First-principles data

HSE06 run on CdNiC6N6 [#225] finished: unit-cell volume = 1227 Å³, number of formula units Z = 4, volume per atom = 21.92 Å³
r²SCAN+rVV10 run on VNbSrO6 [#19] finished: unit-cell volume = 471.6 Å³, number of formula units Z = 4, volume per atom = 13.10 Å³
r2SCAN run on Hf2ZnMgN4 [#6] finished: unit-cell volume = 97.84 Å³, number of formula units Z = 1
SevenNet-l3i5 (machine-learned potential) run on Ni2Au7 [#162] finished: volume of the unit cell = 152.9 Å³, number of atoms in the cell = 9
HSEsol run on Ga2AgCuW4 [#6] finished: volume of the conventional unit cell (Z = 1) = 121.2 Å³
PBEsol run on Ti2SiMoC4 [#156] finished: cell volume (16 atoms) = 194.3 Å³
r²SCAN+SOC run on V2Al3 [C2/m] finished: unit cell volume (10 atoms) = 143.4 Å³
r2SCAN run on La11Ru4Cd9 [Cmmm] finished: cell volume V (Z = 2) = 1305 Å³, volume per atom = 27.18 Å³
HSE06 run on hexagonal C40 TiSi2 finished: cell volume V (9 atoms) = 125.0 Å³
r²SCAN+rVV10 run on ThRb2Br2Cl4 [#139] finished: volume of the conventional unit cell = 599.2 Å³, number of atoms in the cell = 18
HISS run on AgZn3Ca6Ba2 [#107] finished: unit cell volume (Z = 2) = 835.7 Å³, volume per atom = 34.82 Å³
PET-OMat-S (machine-learned potential) run on Tl2MnBrCl5 [I4mm] finished: volume of the unit cell (18 atoms) = 508.6 Å³
r²SCAN+D4 run on (POCl3)(P4O9) [Cm] finished: volume of the conventional unit cell = 637.2 Å³, number of atoms in the cell = 36
r²SCAN+rVV10 run on NbRb2Cl5F [#107] finished: volume of the conventional unit cell = 481.0 Å³, number of atoms in the cell = 18, volume per atom = 26.72 Å³
PBEsol run on CdK2Rb2Sb2 [#166] finished: unit cell volume (hexagonal axes) = 960.2 Å³, number of atoms in the cell = 21
MACE-MPA-0 (machine-learned potential) run on La2YTl3S3TeSe2 [P1] finished: unit cell volume (12 atoms) = 377.2 Å³
r²SCAN+U run on CoCuLaBaO5 [#99] finished: volume of the unit cell (Z = 1) = 121.0 Å³, volume per atom = 13.45 Å³
PBEsol run on orthorhombic perovskite VLaO3 (remark: not the ground state) finished: cell volume = 234.4 Å³, number of formula units Z = 4
r²SCAN+rVV10 run on BiNaTeS [#160] finished: unit cell volume (hexagonal axes, 12 atoms) = 332.2 Å³
rVV10 run on Al3InP3As [#156] finished: unit cell volume = 184.2 Å³, number of atoms in the cell = 8
r²SCAN+U run on VCrMg30O32 [#123] finished: cell volume = 599.7 Å³, number of atoms in the cell = 64
MACE-MPA-0 (machine-learned potential) run on pyrophanite (MnTiO3) [R-3] finished: volume of the conventional unit cell (hexagonal axes) = 342.6 Å³, number of atoms in the cell = 30
PET-OMat-S (machine-learned potential) run on Ni2Ru2GeSi [#187] finished: cell volume V (6 atoms) = 75.30 Å³, volume per atom = 12.55 Å³
Hartree-Fock+SOC run on IrKTe2 [#164] finished: unit cell volume (4 atoms) = 121.8 Å³